Computed values

| crystal | symmetry | theory | clamped-ion dielectric permittivity ε(∞) | index of refraction (n) | linear birefringence | reflectivity below the band gap | α_el [Å³ per formula unit] |
|---|---|---|---|---|---|---|---|
| orthorhombic CsAuSe | Cmcm | HSE06 hybrid DFT | 4.33 | 2.08 | 0.429 | 0.123 | 13.1 |